Calculated properties

Crystal; Space group; Case; Theory; Lowest optical phonon at the zone centre (negative if imaginary) [cm⁻¹]
Pb5C4Ge; Cm; -; DFT (PBEsol); 38.94
Sb2S3; R-3m; -; rVV10; 49.64
Sn4N4At3Br; Fmm2; -; r²SCAN+D3(BJ); 32.57
chalcopyrite CdSnAs2; I-42d; +1.6% biaxial strain in the (110) plane, other dimensions held; DFT-LDA; 47.50
barium copper arsenide (BaCu4As2); Cmmm; at 15 GPa; DFT (PBEsol); 49.88
Cs3RbAu2P2; Pm; -1.5% biaxial strain in the (001) plane; DFT (PBEsol); 37.57
Cd2Mg2SeTe3; Pmm2; -; DFT (PBEsol); 33.63
TiNBr; R-3m; -1% uniaxial strain along [11-20]; MACE-MPA-0+D3(BJ) (machine-learned potential); 67.87
Y-Au compound YAu; Cmcm; -; DFT (r2SCAN); 70.29
MgCdSi2P4; I-4; +2.4% biaxial strain in the (001) plane; HISS; 100.3
InAlB2Sb4; Pmm2; -; PET-OMat-S (machine-learned potential); 42.64
barium strontium arsenide (Ba2SrAs2); P-3m1; -; vdW-DF2; 65.02